crystal & symmetry & case & theory & remark & result \\
\hline
Al₂O₃ & R-3c, #167 & vacancy-mediated Sn diffusion on the Al sublattice, corundum, q = -2 & DFT-r2SCAN & 1 of the search's elastic bands or relaxations gave no result, which could hide a lower path & Em in the (0 0 1) plane 2.40 eV; max. ETS over solute jumps 1.93 eV; upper bound on the 3D migration barrier 2.58 eV \\
AlN & - & Zn migration by the interstitial mechanism, wurtzite, charge 0 & CCSD(T) embedded in RPA+ & this method missed its lab check & Em in the (0 0 1) plane 0.44 eV \\